B2NTi4 (R-3m)
functional: r²SCAN
cell volume V (hexagonal axes, 21 atoms): 244.0 Å³

AlCdCuMn (P4mm)
functional: PBEsol
conventional cell volume: 57.03 Å³
number of formula units Z: 1
volume per atom: 14.26 Å³

SrLaPd2 (Pmmn)
functional: r²SCAN
unit cell volume: 212.6 Å³
number of atoms in the cell: 8
volume per atom: 26.58 Å³

AuN4Na3 (P4/mmm)
functional: r²SCAN
cell volume (8 atoms): 113.6 Å³

Pd2ZrSn (Fm-3m)
functional: PBEsol
cell volume V (16 atoms): 280.5 Å³

Ni6SiV (P4/mmm)
functional: r²SCAN
unit cell volume: 85.12 Å³
number of atoms in the cell: 8

Ag4Bi3Ca4Sb (Pm)
functional: r²SCAN
cell volume V (Z = 1): 314.3 Å³
volume per atom: 26.19 Å³

As3Ba3Sb2Zr (P63/mcm)
functional: r²SCAN
cell volume V (18 atoms): 582.5 Å³

ordered W0.5Mo0.5S2 (P-3m1)
functional: PBE+D3(BJ)
unit cell volume (12 atoms): 208.4 Å³
volume per atom: 17.37 Å³

Al2Ga2PSb3 (C2)
functional: MACE-MPA-0 (machine-learned potential)
unit cell volume: 433.7 Å³
number of formula units Z: 2

F6MnSn (P-1)
functional: HISS
unit cell volume (8 atoms): 130.5 Å³
volume per atom: 16.32 Å³

thortveitite-type Mn2O7P2
functional: revPBE+D3
remark: D3 may have made this false
unit cell volume (22 atoms): 253.9 Å³

KRb2Nb3O9 (P3m1)
functional: PET-MAD-S 1.6 (machine-learned potential)
conventional cell volume (Z = 1): 203.1 Å³

K6F4BrCl (C2/m)
functional: PBEsol
cell volume (Z = 2): 581.1 Å³

CInN2 (P63/mmc)
functional: PET-OMAD-S (machine-learned potential)
volume of the unit cell (Z = 2): 114.1 Å³
volume per atom: 14.26 Å³

Mg3Zn5O8 (Cm)
functional: MACE-MPA-0 (machine-learned potential)
unit-cell volume: 412.5 Å³
number of formula units Z: 2

AgCuTi2 (P4mm)
functional: HSE06
volume of the unit cell: 62.23 Å³
number of formula units Z: 1

Zr2InC MAX phase (P63/mmc)
functional: vdW-DF-cx
unit cell volume: 144.1 Å³
number of formula units Z: 2

Au2Ta9 (I4/mmm)
functional: r²SCAN
volume of the unit cell: 392.0 Å³
number of formula units Z: 2
volume per atom: 17.82 Å³

IrTa (Pnma)
functional: PBEsol
conventional cell volume: 127.2 Å³
number of formula units Z: 4
volume per atom: 15.90 Å³

TaCrGe (P4/nmm)
functional: r²SCAN
conventional cell volume (Z = 2): 91.74 Å³

B2 AlNi (Pm-3m)
functional: PBE
volume of the conventional unit cell (Z = 1): 24.21 Å³

NiPt5Zn4 (P4/mmm)
functional: PBEsol
unit cell volume (10 atoms): 137.6 Å³

Be2Ge2P3Sb (C2)
functional: PBEsol
unit cell volume: 303.1 Å³
number of formula units Z: 2

Ag2CaGeS3Se (P21)
functional: HSE06
cell volume (Z = 2): 388.4 Å³

CuZn2AlSe4 (I-4)
functional: r²SCAN
cell volume V (Z = 2): 354.6 Å³

Cs2PdTe2 (Immm)
functional: r2SCAN+rVV10
unit-cell volume (10 atoms): 377.6 Å³

LuV (R-3m)
functional: MACE-MPA-0 (machine-learned potential)
remark: not the ground state
unit cell volume (hexagonal axes, Z = 3): 129.5 Å³

Cu2Fe2Mn2PbS7 (C2)
functional: r²SCAN
unit cell volume (28 atoms): 573.7 Å³

Al4C2Ge (R3m)
functional: PET-OMAD-S (machine-learned potential)
unit cell volume (hexagonal axes): 297.6 Å³
number of formula units Z: 3
volume per atom: 14.17 Å³

Sb2SnTe4 (R-3m)
functional: LDA
unit cell volume (hexagonal axes): 646.3 Å³
number of formula units Z: 3

GaTa3 (P42/n)
functional: r²SCAN
volume of the unit cell: 555.5 Å³
number of atoms in the cell: 32
volume per atom: 17.36 Å³